1. 1T-NbTe2 (space group P-3m1): r2SCAN+rVV10 unit-cell volume (3 atoms) 81.57 Å³
2. HfCu4Ga (space group F-43m): MACE-MPA-0 (machine-learned potential) unit-cell volume 328.5 Å³, number of formula units Z 4, volume per atom 13.69 Å³
3. Ta4InTe4Se4 (space group F-43m): PBE unit-cell volume 1396 Å³, number of formula units Z 4
4. ScSn6Te8 (space group R-3): r2SCAN+rVV10 unit-cell volume (hexagonal axes, Z = 3) 1543 Å³
5. SiSn (space group P-6m2): LDA unit-cell volume 103.2 Å³, number of formula units Z 2, volume per atom 25.80 Å³
6. La3Zn2Al4 (space group C2/m): r2SCAN unit-cell volume 438.3 Å³, number of formula units Z 2
7. GaAlS3 (space group C2/m): PET-MAD-S 1.6 (machine-learned potential) unit-cell volume 379.5 Å³, number of atoms in the cell 20
8. ErScNi (space group P-62m): r2SCAN unit-cell volume (Z = 3) 184.5 Å³, volume per atom 20.50 Å³
9. LuYZrTa (space group Pmm2): PBEsol unit-cell volume (4 atoms) 94.05 Å³
10. TiNb3 (space group P2/m): PBE unit-cell volume 71.45 Å³, number of formula units Z 1
11. LiBaGaP2 (space group I-4m2): PBEsol unit-cell volume 206.3 Å³, number of formula units Z 2
12. BaZnO2 (space group P3121): r2SCAN unit-cell volume (Z = 3) 201.5 Å³